DFT results

When LaNb2Ga4 (I4/mmm) is calculated with r²SCAN, the reflectivity for light of wavelength 450 nm is 54 %, the reflectivity for light of wavelength 550 nm is 50 %, the reflectivity for light of wavelength 633 nm is 49 % and the reflectivity for light of wavelength 650 nm is 48 %.
When Ca$_{3}$GeO$_{5}$ (I4/mcm) is calculated with rigid-ion Morse (force field), the single-crystal elastic constant C44 is 54.32 GPa, the Hill-averaged Poisson ratio is 0.264, the longitudinal sound speed in the polycrystalline material is 6.166 km s⁻¹, the transverse acoustic velocity v$_{T}$ in polycrystalline form is 3.490 km s⁻¹ and the elastic-constant Debye temperature T$_{D}$ is 491.8 K.